Y2CS [R-3m], gap: HSE06, wavelength: 589, thickness: 500 by an independent-particle absorption spectrum (r²SCAN, shifted to HSE06's gap) => calculated absorption onset relative to the band gap 0.31 eV, real refractive index (589 nm) 3.17, birefringence (λ = 589 nm) 0.292
trigonal GeLiSbSe3 [#156], gap: HSE06, wavelength: 1550, thickness: 500 by an independent-particle absorption spectrum (r²SCAN+rVV10, shifted to HSE06's gap) => calculated absorption onset relative to the band gap 0.21 eV, real refractive index (1550 nm) 4.40, birefringence (λ = 1550 nm) 0.288